First-principles data

CuZnGa [Pnma, #62] / r2SCAN / energy above hull (E$_{hull}$) 42 meV/atom / atomization energy per atom 2.80 eV per atom / electronic DOS g(E$_{F}$) 0.27 per eV per atom / unenhanced Sommerfeld coefficient γ 1.95 mJ/(mol K²) / density ρ 7.36 g/cm3
EuB2C2 [I4/mcm] / r2SCAN / energy above hull (E$_{hull}$) 0.0 meV/atom / atomization energy per atom 6.42 eV per atom / electronic DOS g(E$_{F}$) 0.21 per eV per atom / unenhanced Sommerfeld coefficient γ 2.50 mJ/(mol K²) / density ρ 5.90 g/cm3
SrPt(BO3)2 [R-3] / r2SCAN / isochoric heat capacity C$_{V}$ at T = 50 K 25 J/(mol K) / isochoric heat capacity C$_{V}$ at T = 100 K 64 J/(mol K) / isochoric heat capacity C$_{V}$ at T = 200 K 120 J/(mol K) / isochoric heat capacity C$_{V}$ at T = 298 K 156 J/(mol K) / isochoric heat capacity C$_{V}$ at T = 600 K 211 J/(mol K) / isochoric heat capacity C$_{V}$ at T = 1000 K 233 J/(mol K)
ScZn$_{2}$Ge$_{2}$ [Cmcm, #63] / r2SCAN / energy above hull (E$_{hull}$) 29 meV/atom / atomization energy per atom 3.30 eV per atom / electronic DOS g(E$_{F}$) 0.24 per eV per atom / unenhanced Sommerfeld coefficient γ 2.85 mJ/(mol K²) / density ρ 6.45 g/cm3
MgNi$_{2}$Bi [Cmcm, #63] / PET-OMat, harmonic, on a structure that the potential relaxed and DFT didn't / upper edge divided by lower edge of the lowest-frequency gap in the phonon spectrum computed with a machine-learning force field (1 without a gap) 1 / zero-point energy from a machine-learned potential 28.6 meV/atom / vibrational entropy at 298 K from a machine-learning potential 148.8 J/(mol K)
C15 NbCr$_{2}$ [Fd$\bar{3}$m, #227] / r2SCAN / C$_{p}$(300 K) 70.8 J/(mol K) / specific heat (300 K) 0.359 kJ/(kg K) / electronic specific heat C$_{el}$ 2.1 J/(mol K); vs measured: heat capacity 17.45 cal/(mol K) (298 K)
Cs$_{3}$Cd$_{2}$PuCl$_{9}$ [P$\bar{3}$m1, #164] / r2SCAN+rVV10 / energy above hull (E$_{hull}$) 59 meV/atom / atomization energy per atom 3.39 eV per atom / electronic DOS g(E$_{F}$) 0.27 per eV per atom / unenhanced Sommerfeld coefficient γ 9.4 mJ/(mol K²) / density ρ 4.26 g/cm3 / energy of formation including the spin-orbit interaction -2.012 eV per atom
Heusler Ru$_{2}$TaGa [Fm$\bar{3}$m, #225] / r2SCAN / energy above hull (E$_{hull}$) 0.0 meV/atom / atomization energy per atom 6.50 eV per atom / electronic DOS g(E$_{F}$) 0.016 per eV per atom / unenhanced Sommerfeld coefficient γ 0.16 mJ/(mol K²) / density ρ 12.93 g/cm3 / energy of formation including the spin-orbit interaction -0.658 eV per atom
L12 trinickel aluminide (Ni3Al) / PBEsol+DMFT / Sommerfeld constant 21.272 mJ/(mol K²); vs measured: Sommerfeld coefficient 10.74 ×10⁻⁴ k_B/K per atom for Ni3Al (Cu3Au type, zero field, fit with spin-fluctuation term, low-temperature heat capacity)
Mo$_{2}$STe$_{3}$ [P3m1, #156], +3% biaxial strain in the (0001) plane / PBEsol+DMFT / Sommerfeld constant 1.452 mJ/(mol K²)
Sc$_{2}$Rh$_{5}$SnGe$_{2}$ [P4/mbm, #127] / r2SCAN / energy above hull (E$_{hull}$) 65 meV/atom / atomization energy per atom 5.45 eV per atom / electronic DOS g(E$_{F}$) 0.43 per eV per atom / unenhanced Sommerfeld coefficient γ 10.2 mJ/(mol K²) / density ρ 8.95 g/cm3 / energy of formation including the spin-orbit interaction -0.816 eV per atom
Pd$_{4}$S (tetrapalladium sulfide) [P$\bar{4}$2$_{1}$c, #114] / PBEsol+DMFT / Sommerfeld constant 6.340 mJ/(mol K²)